formula, symmetry, theory, result
triclinic Pb7S2Se2Te3, No. 2, HSE06 hybrid DFT, lattice constant a 4.410 Å; lattice constant b 9.960 Å; lattice constant c 10.83 Å; density 7.929 g/cm³; mean distance to the nearest neighbour 3.048 Å; shortest distance between two atoms 2.983 Å
orthorhombic HfIrRhNi, No. 47, r2SCAN meta-GGA, lattice constant a 3.757 Å; lattice constant b 3.904 Å; lattice constant c 3.930 Å; density 15.33 g/cm³; mean distance to the nearest neighbour 2.709 Å